Simulation summary

| Crystal | Symmetry | Method | Result |
|---|---|---|---|
| Ti₆GaSn | #200 | r2SCAN | cell volume V (Z = 1) 139.8 Å³ |
| CoPdSi | F-43m | SCAN | cell volume V 159.1 Å³; number of formula units Z 4 |
| Zr₂CrTiMn₂ | #63 | HSE06 | cell volume V 364.8 Å³; number of formula units Z 4 |
| Ag₂Al₃ | #164 | PBE | cell volume V (5 atoms) 91.09 Å³; volume per atom 18.22 Å³ |
| SrCaZnBi₂ | #36 | r2SCAN | cell volume V 627.9 Å³; number of formula units Z 4; volume per atom 31.40 Å³ |
| Sc₃BC₃ | #123 | WC | cell volume V (7 atoms) 83.96 Å³ |
| Rb3La2ErSe6 | C2/m | r2SCAN+rVV10 | cell volume V (24 atoms) 773.8 Å³ |
| La₂AlI₃ | #164 | r2SCAN | cell volume V 463.2 Å³; number of formula units Z 2 |
| Hg₃SbAs₂P₃ | #8 | optB88-vdW | cell volume V (18 atoms) 501.9 Å³ |
| RbBiMnSe₃ | #11 | r2SCAN+rVV10 | cell volume V (12 atoms) 375.1 Å³ |
| Ba₂Pt₂SnSbGe₄ | #38 | PET-OMAD-S (machine-learned potential) | cell volume V (Z = 2) 460.2 Å³; volume per atom 23.01 Å³ |
| HfCuGeAs | #129 | r2SCAN | cell volume V (8 atoms) 130.8 Å³ |